[HISS] YZnNiGe₂ in I4̄m2: density of electronic states g(E) within roughly 0.2 eV on either side of the Fermi level = 0.171 states/eV per atom
[HSE06 with spin–orbit coupling] Na₃BiO(OH)₄·2H₂O in P1̄, holes (remark: The holes are so heavy that they may hop rather than move in bands, which the calculation assumes): Seebeck coefficient α for a doping density of 1e+18/cm³ at 900 K = 835 μV/K, Seebeck coefficient α for a doping density of 1e+19/cm³ at 900 K = 636 μV/K, Seebeck coefficient α for a doping density of 1e+20/cm³ at 900 K = 438 μV/K, Seebeck coefficient α for a doping density of 1e+21/cm³ at 900 K = 239 μV/K
[r2SCAN+rVV10] AlB2-type YSi₂(101̄0)/TiGe₂(111) stack: work per unit area to separate the interface into two free surfaces = 1.79 J/m^2, shortest distance across the interface = 2.39 Å, contact potential difference (CPD) = 0.14 eV
[r2SCAN] Sc₈As₄PS₃ in R3̄m: ħω_p = 4.46 eV, √⟨v_F²⟩ = 6.97 ×10⁵ m/s, ρλ = 17.5 ×10⁻¹⁶ Ω m², minimum plasma frequency = 4.44 eV, maximum Drude plasma frequency = 4.48 eV, resistivity–mean free path product along the best axis = 17.5 ×10⁻¹⁶ Ω m²
[r2SCAN+rVV10] TiAl₃(112)/GaPO₄(101̄0) stack (remark: this method failed a lab check: work of separation): work per unit area to separate the interface into two free surfaces = 1.16 J/m^2
[r2SCAN+rVV10] BaLuAgSe₃ in Cmcm: occupation n_4d per Ag atom = 9.8, band center ε_4d − E_VBM of occupied Ag states = -4.09 eV, occupation n_5p per Ba atom = 6.0, band center ε_5p − E_VBM of occupied Ba states = -12.98 eV, occupation n_5d per Lu atom = 1.9, occupation n_4f per Lu atom = 14
[r2SCAN+rVV10] NbSe₂(0001)/SrMg₂Bi₂(0001) stack (remark: this method failed a lab check: work of separation): work per unit area to separate the interface into two free surfaces = 0.78 J/m^2
[r2SCAN] (001)-oriented Y₂B₃C₂ surface in Cmmm, top layer half a plane of Y, then B₃C₂: scalar surface stress ½ Tr f (positive if tensile) = 2.0 N/m
[r2SCAN] MnPtSi in P-6m2: occupation n_3d per Mn atom = 5.6, mean energy of the filled manganese 3d states measured from the Fermi level = -3.27 eV, occupation n_5d per Pt atom = 9.0, mean energy of the filled platinum 5d states measured from the Fermi level = -4.55 eV, occupation n_3p per Si atom = 3.1, mean energy of the filled silicon 3p states measured from the Fermi level = -4.64 eV
[r2SCAN] CuGa in Pnma: perceptual lightness L* = 87, CIE 1976 a* coordinate = 0.00, CIELAB yellow-blue coordinate b* = -3, chroma in the CIE L*a*b* colour space = 3
[r2SCAN] HfFeSb in F4̄3m: net magnetization = 0.3 μB/atom
[r2SCAN] ordered Zr₀.₅Ti₁.₅Mo in P4/mmm: formation energy from the elements = 0.0 eV atom⁻¹